First-principles data

| Compound | Symmetry | System | Theory | Remark | Result |
|---|---|---|---|---|---|
| Pd2 Pt8 Ru1 | C2/m, #12 | - | DFT (r2SCAN) | - | spontaneous magnetization 0.35 T; spin polarisation at the Fermi level 2 % |
| cubic Au (110) on top of cubic Sc<sub>2</sub>O<sub>3</sub> (110) | - | - | r2SCAN+rVV10 with HSE06 band edges | this method failed a lab check: a barrier's change between two metals on one substrate | Schottky barrier height for electrons 2.75 eV; Schottky barrier height for holes 2.94 eV |
| ordered ScAl<sub>0.5</sub>Ga<sub>0.5</sub> | P4/mmm, #123 | - | SG4 | without LO-TO splitting | highest-frequency Γ mode without LO–TO splitting 334 1/cm |
| MgHgO2 | R-3m | Hg on Mg's site | DD-RSH-CAM | - | (2+/+) thermodynamic transition level above the valence band edge 0.87 eV; (2+/+) thermodynamic transition level below the conduction band edge 3.44 eV; (+/0) thermodynamic transition level above the valence band edge 1.36 eV; (+/0) thermodynamic transition level below the conduction band edge 2.94 eV |